[r2SCAN with HSE06 band edges] CsTa3O6(SeO3)2 (P-3m1), O vacancy, site 6i at 0.49 0.51 0.82 (remark: further charges may be stable): spectral width of the emission at T = 300 K (h⁺ capture, initial q = 0) = 0.71 eV
[r2SCAN+rVV10 with HSE06 band edges] hexagonal antiperovskite Ba3SbN, antisite Sb on the N sublattice (Sb_N): emission linewidth at 300 K for electron capture by the +1 charge state = 0.35 eV
[r2SCAN+rVV10 with HSE06 band edges] In2TeSe4 (I4/m, #87), Ni replacing Te (Ni_Te) (remark: further charges may be stable): spectral width of the emission at T = 300 K (h⁺ capture, initial q = -1) = 0.30 eV
[r2SCAN+rVV10 with HSE06 band edges] BiSnBS4 (P2_1, #4), Si replacing B (Si_B): spectral width of the emission at T = 300 K (h⁺ capture, initial q = 0) = 0.44 eV
[r2SCAN with HSE06 band edges] orthorhombic dicalcium silicide (Pnma, #62), Ni replacing Ca (Ni_Ca), on the 4c site with fractional coordinates (0.15, 0.25, 0.58): emission linewidth at 300 K for electron capture by the 0 charge state = 0.22 eV
[r2SCAN with HSE06 band edges] In4Sn3O12 (P1), Cr on Sn's site, site 1a at 0.4 0.69 0.86: spectral width of the emission at T = 300 K (h⁺ capture, initial q = +1) = 0.54 eV
[HSE06] MgZn7Se8 (F-43m, #216), Cr replacing Mg (Cr_Mg): emission linewidth at 300 K for electron capture by the +1 charge state = 0.32 eV
[r2SCAN with HSE06 band edges] lithium cyanamide (I4/mmm, #139), P replacing N (P_N): emission linewidth at 300 K for electron capture by the +1 charge state = 0.65 eV
[r2SCAN+rVV10 with HSE06 band edges] ScInTe3 (Cmc2_1, #36), F replacing Te (F_Te), crystallographic site 4a located at 0, 0.4, 0.69: emission linewidth at 300 K for electron capture by the 0 charge state = 0.33 eV
[HSE06] C-type yttrium oxide, B replacing O (B_O) (remark: further charges may be stable): spectral width of the emission at T = 300 K (h⁺ capture, initial q = +2) = 0.62 eV
[r2SCAN+rVV10 with HSE06 band edges] TiSnO3 (P2_1/m, #11), interstitial H atom (H_i) (remark: further charges may be stable): spectral width of the emission at T = 300 K (h⁺ capture, initial q = 0) = 0.59 eV
[r2SCAN with HSE06 band edges] Sr2GaNbO6 (I4/m, #87), Li replacing Sr (Li_Sr) (remark: further charges may be stable): emission linewidth at 300 K for electron capture by the 0 charge state = 0.68 eV
[r2SCAN+rVV10 with HSE06 band edges] Li2In2SiSe6 (Cc, #9), Li vacancy (V_Li), crystallographic site 4a located at 0, 0.1, 0 (remark: further charges may be stable): emission linewidth at 300 K for electron capture by the 0 charge state = 0.50 eV
[r2SCAN with HSE06 band edges] Ge3O4 (P4_2/mbc, #135), interstitial H atom (H_i): emission linewidth at 300 K for electron capture by the 0 charge state = 0.66 eV
[r2SCAN with HSE06 band edges] lithium hafnate (C2/c, #15), O vacancy (V_O), 8f site at (0.23, 0.42, 0.51): spectral width of the emission at T = 300 K (h⁺ capture, initial q = +1) = 0.71 eV
[r2SCAN+rVV10 with HSE06 band edges] K₂AgSbS₄ (Pnn2, #34), Sm dopant on an Ag site, 2a (0, 0, 0.51) (remark: further charges may be stable): emission linewidth at 300 K for electron capture by the +1 charge state = 0.46 eV
[r2SCAN with HSE06 band edges] CaMg3SiN4 (I41/a), N vacancy, site 16f at 0.1 0.42 0.45 (remark: further charges may be stable): emission linewidth at 300 K for electron capture by the +2 charge state = 0.59 eV
[r2SCAN with HSE06 band edges] scandium vanadate (Cmcm, #63), Cl replacing O (Cl_O), 8f site at (0, 0.24, 0.04) (remark: further charges may be stable): spectral width of the emission at T = 300 K (h⁺ capture, initial q = 0) = 0.71 eV
[r2SCAN with HSE06 band edges] MgZn2(AsO4)2 (P2_1/c, #14), F replacing O (F_O), Wyck. 4e, frac. coords [0.28, 0.64, 0.46]: spectral width of the emission at T = 300 K (h⁺ capture, initial q = -1) = 0.73 eV
[r2SCAN with HSE06 band edges] CrVO4-type InPO4 (Cmcm), Zn on In's site (remark: further charges may be stable): emission linewidth at 300 K for electron capture by the 0 charge state = 0.86 eV
[r2SCAN with HSE06 band edges] BaTi2O5 (Pnma), Nb on Ti's site, site 4c at 0.27 0.25 0.9: spectral width of the emission at T = 300 K (h⁺ capture, initial q = 0) = 0.63 eV
[r2SCAN with HSE06 band edges] Lu2Si2O7 (C2/m), N on O's site, site 2c at 0 0 0.5: emission linewidth at 300 K for electron capture by the 0 charge state = 0.80 eV
[r2SCAN with HSE06 band edges] RuSbS (P2_1/c, #14), Ru vacancy (V_Ru) (remark: further charges may be stable): spectral width of the emission at T = 300 K (h⁺ capture, initial q = -1) = 0.20 eV
[r2SCAN+rVV10 with HSE06 band edges] HgZn2Se3 (Cc), interstitial Se: emission linewidth at 300 K for electron capture by the +1 charge state = 0.28 eV
[r2SCAN+rVV10 with HSE06 band edges] Ag2ZnSiTe4 (I-4, #82), P replacing Si (P_Si): emission linewidth at 300 K for electron capture by the +1 charge state = 0.22 eV
[r2SCAN with HSE06 band edges] CaGeSiO5 (C2/c, #15), antisite Si on the Ge sublattice (Si_Ge): emission linewidth at 300 K for electron capture by the +1 charge state = 0.79 eV
[r2SCAN with HSE06 band edges] Al2(CN2)3 (R-3c, #167), Si replacing N (Si_N) (remark: further charges may be stable): spectral width of the emission at T = 300 K (h⁺ capture, initial q = -1) = 0.63 eV
[r2SCAN with HSE06 band edges] Ba3HfF10 (Cmcm, #63), O replacing F (O_F), Wyckoff site 8g, x = 0.16, y = 0.6, z = 0.25: emission linewidth at 300 K for electron capture by the 0 charge state = 0.85 eV
[r2SCAN with HSE06 band edges] cadmium pyroborate (P-1, #2), Cd self-interstitial (Cd_i) (remark: further charges may be stable): spectral width of the emission at T = 300 K (h⁺ capture, initial q = 0) = 0.60 eV
[r2SCAN with HSE06 band edges] rutile TiO2 (P42/mnm), F on O's site (remark: further charges may be stable): spectral width of the emission at T = 300 K (h⁺ capture, initial q = 0) = 0.59 eV
[r2SCAN+rVV10 with HSE06 band edges] Sr3Te2S (I4/mmm, #139), F replacing S (F_S) (remark: further charges may be stable): spectral width of the emission at T = 300 K (h⁺ capture, initial q = 0) = 0.47 eV